DFT results

| Formula | Space group | Method | Result |
|---|---|---|---|
| La5Zn4Al | P4/mmm, No. 123 | DFT-r2SCAN | energy above hull (E_hull) 19 meV per atom; energy of cohesion 3.25 eV per atom; density of states at the Fermi level 1.02 per eV per atom; band value of the electronic specific heat coefficient 24.0 mJ/(mol K²); mass density 6.11 g/cm³ |
| Nb3Mn | Immm, No. 71 | DFT-r2SCAN | energy above hull (E_hull) 85 meV per atom; energy of cohesion 5.56 eV per atom; density of states at the Fermi level 0.93 per eV per atom; band value of the electronic specific heat coefficient 8.80 mJ/(mol K²); mass density 8.21 g/cm³ |
| NbVS2 | Pnma, No. 62 | DFT-r2SCAN | energy above hull (E_hull) 153 meV per atom; energy of cohesion 5.34 eV per atom; density of states at the Fermi level 0.21 per eV per atom; band value of the electronic specific heat coefficient 2.04 mJ/(mol K²); mass density 5.45 g/cm³ |
| Y6Fe2Al | Immm, No. 71 | DFT-r2SCAN | energy above hull (E_hull) 43 meV per atom; energy of cohesion 4.26 eV per atom; density of states at the Fermi level 0.72 per eV per atom; band value of the electronic specific heat coefficient 15.30 mJ/(mol K²); mass density 4.80 g/cm³ |
| La3Ir2Pt2Si4 | Immm, No. 71 | DFT-r2SCAN | energy above hull (E_hull) 0.0 meV per atom; energy of cohesion 6.30 eV per atom; density of states at the Fermi level 0.60 per eV per atom; band value of the electronic specific heat coefficient 15.5 mJ/(mol K²); mass density 9.89 g/cm³; DFT+SOC formation energy -1.196 eV per atom |
| Y3Mg2Ru | Cmmm, No. 65 | DFT-r2SCAN | energy above hull (E_hull) 11 meV per atom; energy of cohesion 3.90 eV per atom; density of states at the Fermi level 0.50 per eV per atom; band value of the electronic specific heat coefficient 7.02 mJ/(mol K²); mass density 4.63 g/cm³ |
| Y4RhSb | C2/c, No. 15 | DFT-r2SCAN | energy above hull (E_hull) 95 meV per atom; energy of cohesion 4.82 eV per atom; density of states at the Fermi level 0.48 per eV per atom; band value of the electronic specific heat coefficient 6.84 mJ/(mol K²); mass density 5.79 g/cm³; DFT+SOC formation energy -0.744 eV per atom |
| Ti4AsN2 | Cmcm, No. 63 | DFT-r2SCAN | energy above hull (E_hull) 61 meV per atom; energy of cohesion 5.95 eV per atom; density of states at the Fermi level 0.46 per eV per atom; band value of the electronic specific heat coefficient 7.63 mJ/(mol K²); mass density 5.68 g/cm³ |
| BaAu2ZnSn | I-4m2, No. 119 | DFT-r2SCAN | energy above hull (E_hull) 44 meV per atom; energy of cohesion 3.29 eV per atom; density of states at the Fermi level 0.42 per eV per atom; band value of the electronic specific heat coefficient 4.95 mJ/(mol K²); mass density 9.63 g/cm³; DFT+SOC formation energy -0.582 eV per atom |
| MgSc2Hf3N6 | C2/m, No. 12 | DFT-r2SCAN | energy above hull (E_hull) 12 meV per atom; energy of cohesion 6.76 eV per atom; density of states at the Fermi level 0.18 per eV per atom; band value of the electronic specific heat coefficient 5.2 mJ/(mol K²); mass density 8.93 g/cm³; DFT+SOC formation energy -1.958 eV per atom |
| La5Si2 | C2/c, No. 15 | DFT-r2SCAN | energy above hull (E_hull) 16 meV per atom; energy of cohesion 4.64 eV per atom; density of states at the Fermi level 0.96 per eV per atom; band value of the electronic specific heat coefficient 15.82 mJ/(mol K²); mass density 5.54 g/cm³ |
| AuAs3Te4 | I4/mmm, No. 139 | r2SCAN+rVV10 | energy above hull (E_hull) 99 meV per atom; energy of cohesion 2.81 eV per atom; density of states at the Fermi level 0.43 per eV per atom; band value of the electronic specific heat coefficient 8.16 mJ/(mol K²); mass density 7.83 g/cm³; DFT+SOC formation energy 0.078 eV per atom |
| ordered HfSb0.5As0.25P0.25 | P-3m1, No. 164 | DFT-r2SCAN | energy above hull (E_hull) 2 meV per atom; energy of cohesion 5.61 eV per atom; density of states at the Fermi level 0.23 per eV per atom; band value of the electronic specific heat coefficient 1.08 mJ/(mol K²); mass density 10.47 g/cm³; DFT+SOC formation energy -1.012 eV per atom |
| YScMg4Zn2 | P-4m2, No. 115 | DFT-r2SCAN | energy above hull (E_hull) 61 meV per atom; energy of cohesion 2.41 eV per atom; density of states at the Fermi level 0.39 per eV per atom; band value of the electronic specific heat coefficient 7.44 mJ/(mol K²); mass density 3.64 g/cm³ |
| TiV2Ga3 | Cmmm, No. 65 | DFT-r2SCAN | energy above hull (E_hull) 0.0 meV per atom; energy of cohesion 4.15 eV per atom; density of states at the Fermi level 0.41 per eV per atom; band value of the electronic specific heat coefficient 5.82 mJ/(mol K²); mass density 6.77 g/cm³ |
| Ti5Ru3 | P4/mmm | DFT-r2SCAN | energy above hull (E_hull) 8 meV per atom; energy of cohesion 5.93 eV per atom; density of states at the Fermi level 0.65 per eV per atom; band value of the electronic specific heat coefficient 12.32 mJ/(mol K²); mass density 7.53 g/cm³ |
| Sc2Pd2Sn | R-3m, No. 166 | DFT-r2SCAN | energy above hull (E_hull) 46 meV per atom; energy of cohesion 4.76 eV per atom; density of states at the Fermi level 0.19 per eV per atom; band value of the electronic specific heat coefficient 2.30 mJ/(mol K²); mass density 7.64 g/cm³; DFT+SOC formation energy -0.852 eV per atom |
| La3Rh3Zn | Cmcm, No. 63 | DFT-r2SCAN | energy above hull (E_hull) 37 meV per atom; energy of cohesion 4.96 eV per atom; density of states at the Fermi level 0.64 per eV per atom; band value of the electronic specific heat coefficient 10.57 mJ/(mol K²); mass density 8.34 g/cm³ |
| Mn3O5F | C2/m, No. 12 | r2SCAN+U | energy above hull (E_hull) 40 meV per atom; density of states at the Fermi level 0.14 per eV per atom; band value of the electronic specific heat coefficient 3.06 mJ/(mol K²); mass density 4.96 g/cm³ |
| ZrPdZn | P63/mmc | DFT-r2SCAN | energy above hull (E_hull) 0.0 meV per atom; energy of cohesion 4.35 eV per atom; density of states at the Fermi level 0.64 per eV per atom; band value of the electronic specific heat coefficient 4.53 mJ/(mol K²); mass density 8.76 g/cm³ |
| Ca3Ir4Ga4 | I-43m, No. 217 | DFT-r2SCAN | energy above hull (E_hull) 3 meV per atom; energy of cohesion 4.86 eV per atom; density of states at the Fermi level 0.39 per eV per atom; band value of the electronic specific heat coefficient 10.0 mJ/(mol K²); mass density 8.77 g/cm³; DFT+SOC formation energy -0.656 eV per atom |
| CrFe5Al6 | Cmmm, No. 65 | DFT-r2SCAN | energy above hull (E_hull) 35 meV per atom; energy of cohesion 4.24 eV per atom; density of states at the Fermi level 0.50 per eV per atom; band value of the electronic specific heat coefficient 14.2 mJ/(mol K²); mass density 5.24 g/cm³ |
| Ba12Cu5In | Immm, No. 71 | DFT-r2SCAN | energy above hull (E_hull) 63 meV per atom; energy of cohesion 2.61 eV per atom; density of states at the Fermi level 0.66 per eV per atom; band value of the electronic specific heat coefficient 27.9 mJ/(mol K²); mass density 4.66 g/cm³ |
| Y5Pd2Zn | I4/mcm, No. 140 | DFT-r2SCAN | energy above hull (E_hull) 32 meV per atom; energy of cohesion 4.32 eV per atom; density of states at the Fermi level 1.02 per eV per atom; band value of the electronic specific heat coefficient 19.12 mJ/(mol K²); mass density 5.97 g/cm³ |
| Th5Fe19P12 | C2/m, No. 12 | DFT-r2SCAN | energy above hull (E_hull) 56 meV per atom; energy of cohesion 5.05 eV per atom; density of states at the Fermi level 0.41 per eV per atom; band value of the electronic specific heat coefficient 34.6 mJ/(mol K²); mass density 8.33 g/cm³; DFT+SOC formation energy -0.631 eV per atom |
| Sc4SbPSe2 | P2/m, No. 10 | DFT-r2SCAN | energy above hull (E_hull) 58 meV per atom; energy of cohesion 5.01 eV per atom; density of states at the Fermi level 0.46 per eV per atom; band value of the electronic specific heat coefficient 8.64 mJ/(mol K²); mass density 4.78 g/cm³; DFT+SOC formation energy -1.619 eV per atom |
| Ca2LaRh | Pnma, No. 62 | DFT-r2SCAN | energy above hull (E_hull) 7 meV per atom; energy of cohesion 3.79 eV per atom; density of states at the Fermi level 0.55 per eV per atom; band value of the electronic specific heat coefficient 5.20 mJ/(mol K²); mass density 4.26 g/cm³ |
| Ti2V3Mo4 | P-3m1 | DFT-r2SCAN | energy above hull (E_hull) 44 meV per atom; energy of cohesion 5.18 eV per atom; density of states at the Fermi level 1.04 per eV per atom; band value of the electronic specific heat coefficient 22.05 mJ/(mol K²); mass density 7.85 g/cm³ |
| Zr2ZnAl | Cmmm, No. 65 | DFT-r2SCAN | energy above hull (E_hull) 63 meV per atom; energy of cohesion 4.49 eV per atom; density of states at the Fermi level 0.69 per eV per atom; band value of the electronic specific heat coefficient 6.52 mJ/(mol K²); mass density 6.07 g/cm³ |
| Ca3Pt2Bi3 | Cmcm, No. 63 | r2SCAN+rVV10 | energy above hull (E_hull) 36 meV per atom; energy of cohesion 4.16 eV per atom; density of states at the Fermi level 0.31 per eV per atom; band value of the electronic specific heat coefficient 5.76 mJ/(mol K²); mass density 9.16 g/cm³; DFT+SOC formation energy -0.795 eV per atom |
| Sr3GeN | Pm-3m, No. 221 | r2SCAN+rVV10 | energy above hull (E_hull) 48 meV per atom; energy of cohesion 3.63 eV per atom; density of states at the Fermi level 0.78 per eV per atom; band value of the electronic specific heat coefficient 9.25 mJ/(mol K²); mass density 4.30 g/cm³ |
| YPt2Zn | R-3m | DFT-r2SCAN | energy above hull (E_hull) 79 meV per atom; energy of cohesion 5.21 eV per atom; density of states at the Fermi level 0.34 per eV per atom; band value of the electronic specific heat coefficient 3.16 mJ/(mol K²); mass density 11.98 g/cm³; DFT+SOC formation energy -0.935 eV per atom |